Sc2MnCo3 (P63/mmc) by rev-vdW-DF2 -> volume of the unit cell 159.7 Å³, number of atoms in the cell 12, volume per atom 13.31 Å³
ScMgGa (P4/nmm) by r2SCAN meta-GGA -> unit-cell volume (6 atoms) 121.7 Å³
Ti2WAl5 (P4/mmm) by r2SCAN meta-GGA -> volume of the conventional unit cell (8 atoms) 124.0 Å³
Li2Pt (P6/mmm) by r2SCAN meta-GGA -> cell volume 39.96 Å³, number of atoms in the cell 3
NiSiF6 (R-3) by r2SCAN+U -> volume of the unit cell (hexagonal axes) 258.7 Å³, number of atoms in the cell 24
Hg (Im-3m) by MACE-MPA-0 (machine-learned potential) -> volume of the conventional unit cell (2 atoms) 59.45 Å³
Ir3Pd5 (Cmmm) by PET-MAD-S 1.6 (machine-learned potential) -> unit-cell volume 232.9 Å³, number of atoms in the cell 16, volume per atom 14.56 Å³
LaV3O9 (P2_1/m) by HSE06 hybrid DFT -> volume of the conventional unit cell 347.9 Å³, number of atoms in the cell 26, volume per atom 13.38 Å³
Sc2WC2 (C2/c) by r2SCAN meta-GGA -> cell volume V (20 atoms) 279.6 Å³, volume per atom 13.98 Å³
TaNbMo2 (Pmmm) by SOGGA -> unit cell volume 64.85 Å³, number of formula units Z 1
RbInGeCl6 (Pc) by r2SCAN meta-GGA -> unit cell volume (18 atoms) 557.3 Å³, volume per atom 30.96 Å³
CaZrTi2O7 (C2) by MACE-MPA-0 (machine-learned potential) -> unit cell volume 320.9 Å³, number of atoms in the cell 22
AgSrI (Pnma) by r2SCAN meta-GGA -> cell volume V 396.6 Å³, number of formula units Z 4
InGeTe3 (P-31m) by r2SCAN+rVV10 -> unit cell volume 319.9 Å³, number of formula units Z 2, volume per atom 31.99 Å³
Y5CS4 (I4/m) by r2SCAN+rVV10 -> unit cell volume 403.0 Å³, number of atoms in the cell 20
La2NiPd3As4 (C222) by PET-OMat-S (machine-learned potential) -> unit-cell volume (Z = 2) 386.2 Å³
double perovskite MgPb2TeO6 (Fm-3m) by DFT (PBEsol) -> cell volume (Z = 4) 506.8 Å³
Ca2AgAl (P4/mmm) by r2SCAN meta-GGA -> unit-cell volume 101.8 Å³, number of atoms in the cell 4
InGa2TeSe2 (Cm) by rVV10 -> unit cell volume (Z = 4) 703.7 Å³, volume per atom 29.32 Å³
MgAu2ZnGa (P3m1) by HSE03 -> unit cell volume 92.86 Å³, number of atoms in the cell 5
ordered PdAl0.5In1.5 (Pn-3m) by DFT (PBEsol) -> volume of the conventional unit cell 245.1 Å³, number of atoms in the cell 12
BaSr2Sb2 (P-3m1) by PBEsol+D3 -> volume of the conventional unit cell 191.1 Å³, number of atoms in the cell 5
W2CoB2 (P4/mbm) by r2SCAN meta-GGA -> volume of the conventional unit cell (10 atoms) 102.5 Å³
CrSe (P6_3/mmc) by MACE-MPA-0 (machine-learned potential) -> unit cell volume 76.48 Å³, number of atoms in the cell 4
CsGaCdBr6 (P312) by MACE-MPA-0 (machine-learned potential) -> conventional cell volume (Z = 1) 358.8 Å³
CaLa2GeN (P4/mmm) by DFT (PBEsol) -> cell volume 117.5 Å³, number of atoms in the cell 5, volume per atom 23.50 Å³
AcCuCl4 (I4_1/a) by r2SCAN+rVV10 -> cell volume (24 atoms) 605.5 Å³
rhombohedral KNbO3 (R3m) by MACE-MPA-0+D3(BJ) (machine-learned potential) -> cell volume V (hexagonal axes) 200.4 Å³, number of formula units Z 3, volume per atom 13.36 Å³
MgIrZn2 (I4/mmm) by HSE06 hybrid DFT -> unit-cell volume (Z = 2) 116.0 Å³
Heusler Ni2TaAl by PET-OMat (a learned potential that was trained on PBE), at its own relaxed structure and not DFT's -> cell volume V (Z = 4) 213.3 Å³
Cs3HgCl5 (I4/mcm) by r2SCAN+rVV10 -> unit cell volume 1241 Å³, number of formula units Z 4, volume per atom 34.47 Å³
Cs2P3 (R-3c) by r2SCAN+rVV10 -> conventional cell volume (hexagonal axes) 2055 Å³, number of atoms in the cell 60, volume per atom 34.25 Å³